r2SCAN+rVV10 predicts that KLiNp2Te4 (Cmcm) has a cohesive energy (E_coh) of 4.15 eV per atom and a mass density of 6.34 g/cm³. AFQMC predicts that AsTeCl (C2/m) has a cohesive energy (E_coh) of 2.550 eV per atom. DFT (r2SCAN) predicts that Y5Ru2O12 (C2/m) has a cohesive energy (E_coh) of 6.52 eV per atom and a mass density of 5.65 g/cm³. DFT (r2SCAN) predicts that ZnP₄ (P2₁/c) has a cohesive energy (E_coh) of 3.15 eV per atom and a mass density of 3.42 g/cm³. r2SCAN+rVV10 predicts that K3TaPo3Se (R3m) has a cohesive energy (E_coh) of 3.48 eV per atom, a mass density of 5.44 g/cm³ and a heat of formation with spin-orbit effects included of -0.782 eV per atom. r2SCAN+rVV10 predicts that La₄P₂Se (R3̄m) has a cohesive energy (E_coh) of 5.52 eV per atom and a mass density of 5.44 g/cm³.